## NiGe3 [P-3m1]
DFT-r2SCAN results
formation energy: -0.1 eV/atom

## rhombohedral Co₁₂YB₆ [R3̄m, No. 166]
DFT-r2SCAN results
formation energy: -0.2 eV/atom

## monoclinic TiHf₂Te₆ [C2/m, No. 12], -2% biaxial strain parallel to (100)
r2SCAN+D3(BJ) results
longest distance from Ti to its first shell of neighbours: 2.799 Å
strain normal to the (100) plane: 1.665 %

## orthorhombic Ga₂Al₂N₂PAs [Fmm2, No. 42]
DFT-r2SCAN results
density of states within about 0.4 eV of the Fermi level: 0.110 states/eV per atom
highest zone-centre vibration of the computed cell: 581.7 cm⁻¹
energy of mixing from Ga4N2PAs and Al4N2PAs in the I-42m structure: -6.308 meV/atom

## monoclinic VSrF₅ [C2/c, No. 15]
r2SCAN+U results
elastic constant (C44): 32.9 GPa
elastic constant (C55): 50.1 GPa
elastic constant (C66): 15.3 GPa
elastic constant (C15): 51.8 GPa
elastic constant (C25): -18.4 GPa
elastic constant (C35): -24.3 GPa

## Sc3CuZn3Si2 [P-62m]
DFT-r2SCAN results
volume: 16 Å³/atom

## ZrVN2 [P4/mmm]
PBEsol+DMFT results
largest lasting moment of a d shell in the paramagnet: 2.361 μB
largest instantaneous moment of a d shell: 2.645 μB

## MgCoSn [Pnma]
DFT-r2SCAN results
field gradient Vzz (Mg): 2.27 ×10²¹ V/m²
field gradient's asymmetry (Mg): 0.76
quadrupole coupling size (Mg): 10.9 MHz
highest NQR line (Mg): 3.01 MHz
field gradient Vzz (Co): 2.31 ×10²¹ V/m²
field gradient's asymmetry (Co): 0.33

## trigonal RhNaCs₂Br₆ [P3̄m1, No. 164]
r2SCAN+rVV10 results
hole mass (in the ab plane): 4.9 m_e
hole mass (along c): 5.5 m_e

## Lu3GaAlN5 [I4mm]
DFT-r2SCAN results
formation energy: -1.3 eV/atom

## rhombohedral ZnBa₂Li [R3m, No. 160]
r2SCAN, with independent particles results
film's extinction coefficient k at 365 nm: 1.20
film's refractive index n at 365 nm: 0.40

## orthorhombic SnInNi₂ [Pmm2, No. 25]
DFT-r2SCAN results
remark: metallic, and in good metals electrons carry most of the heat
bulk over shear modulus: 2.34
longitudinal sound speed: 4.74 km/s
transverse sound speed: 2.48 km/s
mean sound speed: 2.77 km/s
Debye temperature: 321 K
minimum lattice thermal conductivity: 0.82 W/(m K)

## B2 YAu [Pm-3m]
DFT-r2SCAN results
interband ε2 (0.5 eV): 48
interband ε2 (0.75 eV): 46
interband ε2 (1 eV): 29
interband ε2 (1.25 eV): 10
interband ε2 (1.5 eV): 5.4
interband ε2 (2 eV): 5.7

## cubic AlPdZrLi [F4̄3m, No. 216]
vdW-DF-cx results
hole mass (harmonic mean over directions): 0.867 m_e
shear modulus (Hill average): 71.06 GPa
Young's modulus (Hill average): 178.4 GPa
elastic constant C11: 179.4 GPa
elastic constant C12: 92.55 GPa

## orthorhombic BiSnInLa [Pmmm, No. 47]
r2SCAN+rVV10 results
unscreened plasma energy of free electrons: 6.60 eV
least unscreened plasma energy over polarisations: 5.34 eV
lowest plasmon: 12.47 eV
plasmonic quality −ε1/ε2 at 633 nm: 0.74
sunlight absorbed by an opaque piece: 26 %
daylight through a 10 nm film: 25 %

## orthorhombic MgB₄ (magnesium tetraboride) [Pnma, No. 62]
DFT-r2SCAN results
electron mass (along b): 0.26 m_e
electron mass (along c): 0.52 m_e
electron mass (along a): 2.3 m_e